DFT results

Crystal	Space group	Method	Remark	Result
CoZr₃S₆	R3̄	r2SCAN	-	C11 152 GPa; C12 34.4 GPa; C13 32.8 GPa; C33 111 GPa; C44 34.3 GPa; C14 -0.5 GPa
C8H16O5Sn	C2/c	r2SCAN+rVV10	-	C11 26.0 GPa; C12 11.6 GPa; C13 16.8 GPa; C22 37.7 GPa; C23 22.3 GPa; C33 50.6 GPa
Pb2NbO2(SeO3)2Cl	P21	r2SCAN	-	C46 10.0 GPa
C₁₈H₆Ca₃O₁₂	R3̄	r2SCAN+rVV10	-	C11 142 GPa; C12 77.7 GPa; C13 27.5 GPa; C33 27.9 GPa; C44 0.3 GPa; C14 1.6 GPa
Ba3SbBO3	P63/mmc	r2SCAN+rVV10	-	C11 107 GPa; C12 38.6 GPa; C13 27.5 GPa; C33 67.3 GPa; C44 26.0 GPa
Cu₅Au₂Ga	I4/mmm	r2SCAN	elastically unstable	C11 236 GPa; C12 70.3 GPa; C13 150 GPa; C33 168 GPa; C44 81.6 GPa; C66 -1.6 GPa
ZnC₂O₄N₄H₆	Pc	r2SCAN+rVV10	-	C11 40.6 GPa; C12 16.1 GPa; C13 33.1 GPa; C22 55.4 GPa; C23 26.7 GPa; C33 72.9 GPa
Ta5W2	R-3m	r2SCAN	-	C11 331 GPa; C12 180 GPa; C13 168 GPa; C33 376 GPa; C44 75.8 GPa; C14 -5.0 GPa
YAsS	Pnma	r2SCAN	-	C44 93.4 GPa; C55 44.3 GPa; C66 44.7 GPa
Ca₂InAlO₅	Cmc2₁	r2SCAN	-	C11 252 GPa; C12 95.0 GPa; C13 31.3 GPa; C22 274 GPa; C23 110 GPa; C33 105 GPa
L10 FeNi	-	r2SCAN	-	C11 346 GPa; C12 72.2 GPa; C13 157 GPa; C33 305 GPa; C44 119 GPa; C66 32.4 GPa
ZrNbNiP	P2₁/m	r2SCAN	-	C46 -8.0 GPa
Cu₄Au₃Al₂	P1̄	r2SCAN	-	C11 223 GPa; C12 140 GPa; C13 90.0 GPa; C22 194 GPa; C23 133 GPa; C33 222 GPa
SmCr2B6	Immm	r2SCAN	-	C11 422 GPa; C12 77.7 GPa; C13 74.8 GPa; C22 359 GPa; C23 141 GPa; C33 493 GPa
Ba6Cu3N5	P42mc	r2SCAN	-	C11 96.1 GPa; C12 37.1 GPa; C13 39.7 GPa; C33 71.2 GPa; C44 17.5 GPa; C66 14.7 GPa
Y2Cu3Zn4	Fmmm	r2SCAN	elastically unstable	C11 137 GPa; C12 72.4 GPa; C13 38.2 GPa; C22 127 GPa; C23 53.8 GPa; C33 178 GPa
CuCNH₂S₂	P2₁2₁2₁	r2SCAN	-	C44 12.5 GPa; C55 18.8 GPa; C66 22.2 GPa
Zr₂Ni₄InGa	P3̄m1	r2SCAN	-	C11 253 GPa; C12 122 GPa; C13 107 GPa; C33 233 GPa; C44 55.6 GPa; C14 -1.2 GPa
high-temperature monoclinic BiPO₄	-	r2SCAN	-	C46 13.8 GPa
Zr2ZnSi	P21/m	r2SCAN	-	C44 130 GPa; C55 78.4 GPa; C66 82.5 GPa; C15 -18.0 GPa; C25 15.9 GPa; C35 -15.1 GPa
crawfordite (Na₃Sr(CO₃)(PO₄))	-	r2SCAN	-	C46 -3.1 GPa
HfTi₈	I4/mmm	r2SCAN	-	C11 182 GPa; C12 51.6 GPa; C13 97.6 GPa; C33 133 GPa; C44 66.9 GPa; C66 20.1 GPa
Pd₈Bi₂As	P4/mmm	r2SCAN	-	C11 183 GPa; C12 124 GPa; C13 120 GPa; C33 181 GPa; C44 30.8 GPa; C66 15.4 GPa
ZnMnP₂O₇	P2₁/c	r2SCAN+U	-	C44 48.5 GPa; C55 58.3 GPa; C66 50.0 GPa; C15 -18.3 GPa; C25 -22.7 GPa; C35 10.8 GPa